Compound & Symmetry & Method & Result \\
\hline
Hf3CoNi2Al3 & P-62m, no. 189 & DFT (r2SCAN) & field gradient Vzz (Hf) 8.35 ×10²¹ V/m²; field gradient's asymmetry (Hf) 0.49; quadrupole coupling size (Hf) 680 MHz; highest NQR line (Hf) 142 MHz; field gradient Vzz (Co) 2.00 ×10²¹ V/m²; field gradient's asymmetry (Co) 0.00 \\
K3LiBe2H8 & P-3m1, no. 164 & DFT (r2SCAN) & field gradient Vzz (Li) 0.011 ×10²¹ V/m²; field gradient's asymmetry (Li) 0.00; quadrupole coupling size (Li) 0.011 MHz; highest NQR line (Li) 0.006 MHz; field gradient Vzz (Be) -0.23 ×10²¹ V/m²; field gradient's asymmetry (Be) 0.00 \\
NaAcOCl2 & P4/nmm & DFT (r2SCAN) & field gradient Vzz (O) 0.59 ×10²¹ V/m²; field gradient's asymmetry (O) 0.00; quadrupole coupling size (O) 0.368 MHz; highest NQR line (O) 0.110 MHz \\
ScAgGa2 & Cmcm, no. 63 & DFT (r2SCAN) & field gradient Vzz (Sc) 1.01 ×10²¹ V/m²; field gradient's asymmetry (Sc) 0.14; quadrupole coupling size (Sc) 5.40 MHz; highest NQR line (Sc) 1.15 MHz; field gradient Vzz (Ag) 2.36 ×10²¹ V/m²; field gradient's asymmetry (Ag) 0.94 \\
TiV2Ir5 & Pbam & DFT (r2SCAN) & field gradient Vzz (Ti) -2.11 ×10²¹ V/m²; field gradient's asymmetry (Ti) 0.47; quadrupole coupling size (Ti) 12.6 MHz; highest NQR line (Ti) 2.63 MHz; field gradient Vzz (V) -0.54 ×10²¹ V/m²; field gradient's asymmetry (V) 0.77 \\
La2Pd3Ga2 & Cmcm, no. 63 & DFT (r2SCAN) & field gradient Vzz (Ga) -4.27 ×10²¹ V/m²; field gradient's asymmetry (Ga) 0.91; quadrupole coupling size (Ga) 17.7 MHz; highest NQR line (Ga) 9.97 MHz \\
Mg2Pd8Sn & C2/m, no. 12 & DFT (r2SCAN) & field gradient Vzz (Mg) -0.33 ×10²¹ V/m²; field gradient's asymmetry (Mg) 0.38; quadrupole coupling size (Mg) 1.59 MHz; highest NQR line (Mg) 0.463 MHz; field gradient Vzz (Sn) -6.16 ×10²¹ V/m²; field gradient's asymmetry (Sn) 0.67 \\
Nd4Si2O7S3 & I4_1/amd, no. 141 & DFT (r2SCAN) & field gradient Vzz (Si) -2.61 ×10²¹ V/m²; field gradient's asymmetry (Si) 0.95 \\
NaMg2(SO3)2(OH)·H2O & P-1, no. 2 & r2SCAN+rVV10 & field gradient Vzz (Na) -1.18 ×10²¹ V/m²; field gradient's asymmetry (Na) 0.23; quadrupole coupling size (Na) 2.96 MHz; highest NQR line (Na) 1.49 MHz \\
HgAl2Te3S & P1, no. 1 & r2SCAN+rVV10 & field gradient Vzz (S) -7.30 ×10²¹ V/m²; field gradient's asymmetry (S) 0.35; quadrupole coupling size (S) 12.3 MHz; highest NQR line (S) 6.25 MHz \\
Fr2RuF6 & P-3m1, no. 164 & DFT (r2SCAN) & field gradient Vzz (Fr) 6.71 ×10²¹ V/m²; field gradient's asymmetry (Fr) 0.54; field gradient Vzz (Ru) 25.1 ×10²¹ V/m²; field gradient's asymmetry (Ru) 0.09; quadrupole coupling size (Ru) 280 MHz; highest NQR line (Ru) 83.8 MHz \\
RbLiNbF6 & P-31c, no. 163 & DFT (r2SCAN) & field gradient Vzz (F) 4.52 ×10²¹ V/m²; field gradient's asymmetry (F) 0.66 \\
Y2Pt2Cu & Immm, no. 71 & DFT (r2SCAN) & field gradient Vzz (Y) -4.89 ×10²¹ V/m²; field gradient's asymmetry (Y) 0.52; field gradient Vzz (Cu) 7.55 ×10²¹ V/m²; field gradient's asymmetry (Cu) 0.47; quadrupole coupling size (Cu) 40.2 MHz; highest NQR line (Cu) 20.8 MHz \\
MgTeO4 & Pbcn, no. 60 & DFT (r2SCAN) & field gradient Vzz (Mg) -0.64 ×10²¹ V/m²; field gradient's asymmetry (Mg) 0.96; quadrupole coupling size (Mg) 3.09 MHz; highest NQR line (Mg) 0.824 MHz; field gradient Vzz (Te) 9.06 ×10²¹ V/m²; field gradient's asymmetry (Te) 0.94 \\
Ni2ZnB & C2/m, no. 12 & DFT (r2SCAN) & field gradient Vzz (Zn) -3.60 ×10²¹ V/m²; field gradient's asymmetry (Zn) 0.08; quadrupole coupling size (Zn) 10.6 MHz; highest NQR line (Zn) 3.19 MHz; field gradient Vzz (B) 0.37 ×10²¹ V/m²; field gradient's asymmetry (B) 0.21 \\
NbIrIn & P-62m, no. 189 & DFT (r2SCAN) & field gradient Vzz (Nb) 7.53 ×10²¹ V/m²; field gradient's asymmetry (Nb) 0.84; quadrupole coupling size (Nb) 58.3 MHz; highest NQR line (Nb) 9.14 MHz; field gradient Vzz (In) 11.8 ×10²¹ V/m²; field gradient's asymmetry (In) 0.03 \\